Simulation summary

A vacancy on the Al sublattice in MgAl2Se4 (R-3m) was studied in r2SCAN+rVV10 with HSE06 band edges (remark: further charges may be stable), where its no-phonon line energy for electron trapping by the defect in charge state -1 equals 1.07 eV, its lattice relaxation energy for electron capture by the -1 charge state equals 1.39 eV, its mean phonon energy of the q → q − 1 electron-capture transition with q = -1 equals 23 meV, its Huang–Rhys factor (lower bound) for electron capture in the -1 charge state equals 60.4 and its classical energy barrier to non-radiative electron capture by the defect in charge state -1 equals 0.02 eV.
Interstitial S in 8H-ZnS (P63mc) was studied in r2SCAN with HSE06 band edges (remark: further charges may be stable), where its ZPL for capture of a valence-band hole (initial charge state -2) equals 2.60 eV, its relaxation energy for hole capture in charge state -2 equals 0.94 eV, its average phonon energy ⟨ħω⟩ for hole trapping at a defect of charge -2 equals 22 meV, its lower bound to the Huang-Rhys S factor for hole capture at a centre in charge state -2 equals 43.3, its classical energy barrier for hole capture by multiphonon emission at charge -2 equals 0.73 eV and its peak photon energy emitted if hole capture by the -2 charge state is radiative equals 1.66 eV.
A H interstitial defect in Ti3GeO8 (C222) was studied in r2SCAN with HSE06 band edges (remark: further charges may be stable), where its ZPL for capture of a valence-band hole (initial charge state 0) equals 3.70 eV, its relaxation energy for hole capture in charge state 0 equals 0.67 eV, its average phonon energy ⟨ħω⟩ for hole trapping at a defect of charge 0 equals 91 meV, its lower bound to the Huang-Rhys S factor for hole capture at a centre in charge state 0 equals 7.4, its classical energy barrier for hole capture by multiphonon emission at charge 0 equals 3.43 eV and its peak photon energy emitted if hole capture by the 0 charge state is radiative equals 3.03 eV.
Within r2SCAN with HSE06 band edges, Ba on the K site in K2LiAlP2 (Ibam) (remark: further charges may be stable) is found to have a ZPL for capture of a valence-band hole (initial charge state 0) of 2.32 eV, a relaxation energy for hole capture in charge state 0 of 0.31 eV, an average phonon energy ⟨ħω⟩ for hole trapping at a defect of charge 0 of 29 meV, a lower bound to the Huang-Rhys S factor for hole capture at a centre in charge state 0 of 10.7, a classical energy barrier for hole capture by multiphonon emission at charge 0 of 3.29 eV and a peak photon energy emitted if hole capture by the 0 charge state is radiative of 2.01 eV.